At the MACE-MPA-0 (machine-learned potential) level, MoB$_3$ [R$\bar{3}$m, no. 166] shows a cell volume (hexagonal axes) of 221.8 Å³ and a number of atoms in the cell of 24.
According to r2SCAN, LaAgSe$_2$O$_8$ [P$\bar{3}$m1, no. 164] has a unit cell volume (12 atoms) of 200.5 Å³.
According to r2SCAN, GaPdNb [I4mm, no. 107] has a unit cell volume of 93.01 Å³ and a number of atoms in the cell of 6.
At the SOGGA level, ordered Hf$_{0.5}$Ti$_{0.5}$N [I4$_1$/amd, no. 141] shows a conventional cell volume of 165.8 Å³ and a number of atoms in the cell of 16.